Calculated properties

Task: estimate the r²SCAN with HSE06 band edges result for a S atom occupying an O lattice site in molybdenum trioxide (space group Pna2_1, no. 33) (site 4a: 0.2 0.29 0.46) (remark: further charges may be stable).
Answer: unpaired-spin count for q = +4 0.00, unpaired-spin count for q = +3 1, unpaired-spin count for q = +1 1 and unpaired-spin count for q = 0 0.00

Q: What does r2SCAN meta-GGA give for Zr4CAs2N (space group P-3m1, no. 164)?
A: The density of states at the Fermi level is 0.37 per eV per atom.

Task: estimate the r²SCAN with HSE06 band edges result for a N atom occupying an O lattice site in YSc3O6 (space group Ia-3, no. 206) (remark: further charges may be stable).
Answer: ZPL of the conduction-band-to-defect transition (initial charge state 0) 3.25 eV

Task: estimate the r²SCAN+rVV10 result for C13H13F2IN2 (space group P-1, no. 2).
Answer: ⟨V_Bader⟩(C) 10.1 Å^3, ⟨V_Bader⟩(H) 6.3 Å^3, ⟨V_Bader⟩(N) 12.8 Å^3, ⟨V_Bader⟩(I) 41.5 Å^3 and ⟨V_Bader⟩(F) 16.2 Å^3

Task: estimate the r2SCAN meta-GGA result for BaPd3Ge (space group Imma).
Answer: Fermi-level DOS projected onto Ba 5d orbitals (per eV per Ba atom) 0.23, Fermi-level DOS projected onto Pd 4d orbitals (per eV per Pd atom) 0.25, Fermi-level DOS projected onto Ge 4s orbitals (per eV per Ge atom) 0.035 and Fermi-level DOS projected onto Ge 4p orbitals (per eV per Ge atom) 0.76

Q: What does HSE06 hybrid DFT give for SrAgF4 (space group C2/m, no. 12)?
A: The ε_∞ is 2.51, the refractive index (RI) is 1.58, the Δn is 0.214, the below-bandgap Fresnel reflectance is 0.051 and the electronic polarizability α_e is 7.41 Å³ per formula unit.

Q: What does r2SCAN meta-GGA give for Co2Cu (space group P-3m1, no. 164)?
A: The unscreened Drude ħω_p is 7.12 eV, the lowest unscreened intraband plasma energy over electric-field directions is 6.88 eV, the ħω of the lowest plasmon is 11.41 eV, the plasmonic figure of merit −ε′/ε″ at 633 nm is 0.64, the solar absorptivity of the opaque material is 30 % and the VLT (10 nm film) is 23 %.

Task: estimate the r²SCAN+rVV10 result for Eu3Ga2As4 (space group C2/c, no. 15).
Answer: C46 -0.2 GPa

Task: estimate the r²SCAN with spin–orbit coupling result for Sc2MnInC (space group P4/mmm, no. 123).
Answer: magnetocrystalline anisotropy constant -0.39 MJ/m³ and magnetocrystalline anisotropy (MCA) -0.20 meV per magnetic atom

Task: estimate the r²SCAN+rVV10 with HSE06 band edges result for the RuAl(110)/corundum-structured Al2O3(0001) interface.
Answer: Schottky barrier Φ_n 5.07 eV

Task: estimate the r2SCAN meta-GGA result for KNa4CuO2S (space group P4/mmm, no. 123).
Answer: mean net atomic charge of K from Bader analysis 0.75 e, mean net atomic charge of Na from Bader analysis 0.85 e, mean net atomic charge of Cu from Bader analysis 0.30 e, mean net atomic charge of O from Bader analysis -1.41 e and mean net atomic charge of S from Bader analysis -1.62 e

Q: What does r2SCAN meta-GGA give for La4Ge5Si2 (space group P2/m, no. 10)?
A: The width of the hyperbolic frequency range is 0.00 eV and the ⟨ε_2^inter⟩ (800–2500 nm) is 38.

Task: estimate the PBEsol+DMFT result for Nb2GeSe2 (space group R-3m).
Answer: max. long-lived d moment (PM state) 0.092 Bohr magnetons, largest instantaneous d-shell moment m_inst 1.730 Bohr magnetons and mass enhancement factor 1.116

Q: What does r2SCAN meta-GGA give for Cu5Ge2Se7 (space group C2, no. 5)?
A: The band center ε_4p − E_F of occupied Se states is -3.74 eV.

Task: estimate the sX-LDA result for Mo2VS4Se2 (space group P3m1, no. 156).
Answer: largest atomic spin magnetic moment 1.909 Bohr magnetons

Q: What does r2SCAN meta-GGA give for Ti5Sn3 (space group P6_3/mcm, no. 193) (600 K) (remark: metallic, and in good metals electrons carry most of the heat; the lattice part leaves out scattering by electrons, so may be too high)?
A: The κ_lat (a axis) is 2.3 W/(m K), the phonon thermal conductivity along b is 2.3 W/(m K) and the phonon thermal conductivity parallel to c is 4.3 W/(m K).

Task: estimate the r2SCAN meta-GGA result for CaGaTeO6 (space group P-31c, no. 163).
Answer: shear modulus 41.6 GPa, E 110 GPa, Poisson coefficient 0.33, ρ 4.83 g/cc, incompressibility K 96.2 GPa and elastic anisotropy index Aᵁ 0.84

Task: estimate the mTASK result for Rb2KRhCl6(11-20) (space group P-3m1, no. 164) (slab thickness = 10.5 Å).
Answer: calculated band gap 2.16 eV

Q: What does r²SCAN+rVV10 give for boron disulfide (space group P2_1/c, no. 14)?
A: The distance to the convex hull is 0.0 meV/atom, the E_coh is 4.60 eV per atom and the ρ is 2.04 g/cc.
Experimentally, BS2 (phase not stated) has a density of 1.55 g/cm³ (298 K).

Task: estimate the r²SCAN+U result for LiAgNpBr6 (space group P-31c, no. 163).
Answer: magnetization 0.13 T

Q: What does HSE06 hybrid DFT give for a vacancy–H defect pair (v_O–H_i) in anatase (titanium dioxide)?
A: The binding energy E_b (> 0 is attractive) for v_O^{2+} + H_i^{1+} -> (v_O–H_i)^{3+} is -0.16 eV.

Task: estimate the r2SCAN meta-GGA result for Zr2Ni14Si3 (space group R-3m, no. 166).
Answer: CIELAB lightness L* 83, color coordinate a* 0.00, b* 4 and colour coordinate C* (CIELAB) 4

Q: What does r²SCAN+rVV10 give for Co(0001)/InSe monolayer?
A: The W_ad (unrelaxed) is 0.923 J/m^2, the height of the monolayer above the substrate surface is 2.327 Å, the contact work function is 5.181 eV and the vacuum level change (sheet-covered minus bare surface) is -0.755 eV.

Q: What does r2SCAN meta-GGA give for Sc8FeBi2 (space group Immm, no. 71)?
A: The formation energy from the elements is -0.24 eV per atom.

Task: estimate the r²SCAN+U shifted to the HSE06 gap result for NiFeTa4O12 (space group Cmmm, no. 65).
Answer: calculated E_onset − E_g 0.40 eV, lowest photon energy with direct absorption coefficient α_dir ≥ 10 μm⁻¹ 4.27 eV, direct absorption coefficient at 589 nm 0.00 per μm and η_max of an ideal 0.5 μm thick solar cell (direct transitions only) 4.3 %

Task: estimate the r2SCAN meta-GGA result for RbNa3Pa4O12 (space group Im-3).
Answer: distance to the convex hull 15 meV/atom, E_coh 6.49 eV per atom, ρ 6.99 g/cc and formation energy per atom including spin-orbit coupling -3.335 eV per atom

Q: What does r2SCAN meta-GGA give for CrPdAu2 (space group P4/mmm)?
A: The C11 is 187 GPa, the C12 is 106 GPa, the C13 is 140 GPa, the C33 is 179 GPa, the C44 is 73.9 GPa and the C66 is 25.3 GPa.

Task: estimate the r²SCAN+U result for ZnV3O7 (space group P-1, no. 2) (300 K).
Answer: 50% thermal conductivity accumulation frequency at 100 nm grain size 55 cm⁻¹ and 90% thermal conductivity accumulation frequency at 100 nm grain size 251 cm⁻¹

Task: estimate the r²SCAN+rVV10 result for C9H12N4S (space group P-1, no. 2).
Answer: electron effective mass at 13° from [111] 28 m₀ and electron effective mass at 4° from [10−1] 48 m₀

Q: What does r2SCAN meta-GGA give for NaCuHfSeS2 (space group Cmcm, no. 63)?
A: The occupation n_3d per Cu atom is 9.7, the centroid of the occupied Cu 3d PDOS (E_VBM = 0) is -2.75 eV, the occupation n_5d per Hf atom is 2.7, the occupation n_4p per Se atom is 4.8, the centroid of the occupied Se 4p PDOS (E_VBM = 0) is -3.51 eV and the occupation n_3p per S atom is 4.8.

Q: What does HSE06 hybrid DFT give for Cu3AsSe2S2 (space group C2) (temperature: 300)?
A: The BTE-calculated κ_latt in the direction of easiest heat flow at room temperature (DFT-HSE06) is 3.13 W/(m K), the average lattice thermal conductivity without isotope scattering at room temperature from the Boltzmann transport equation using HSE06 is 2.83 W/(m K), the τ_4ph⁻¹/τ_tot⁻¹ for heat-carrying phonons at room temperature (HSE06, Boltzmann equation) is 13.0 %, the phonon mean free path at 50% cumulative lattice thermal conductivity at room temperature (BTE, HSE06) is 87.8 nm, the κ_L along a at room temperature (HSE06, BTE) is 3.13 W/(m K) and the phononic thermal conductivity κ_ph parallel to the crystallographic b axis at room temperature from the BTE at the HSE06 level is 2.45 W/(m K).

Q: What does r²SCAN with HSE06 band edges give for a missing Sn atom in In4Sn3O12 (space group P1, no. 1) (site 1a: 0.26 0.08 0.54) (remark: further charges may be stable)?
A: The (4+/3+) charge transition level above the VBM is 0.74 eV, the (4+/3+) charge transition level below the CBM is 2.00 eV, the (3+/1+) charge transition level above the VBM is 0.84 eV, the (3+/1+) charge transition level below the CBM is 1.91 eV, the (1+/0) charge transition level above the VBM is 1.65 eV and the (1+/0) charge transition level below the CBM is 1.10 eV.